Simulation summary

Q: What does optB86b-vdW give for AuSe$_3$ in #13?
A: The volume is 23.7 Å³ per atom.

Q: What does r²SCAN give for MoNbCN in C2/m?
A: The computed band gap is 0.00 eV.